DFT results

formula & theory & remark & refractive index at 1550 nm \\
\hline
non-crystalline Ag$_7$Ge$_{23}$Te$_{70}$ (at.%) & r2SCAN with HSE06's shift & a learned potential made the glass & 4.924 \\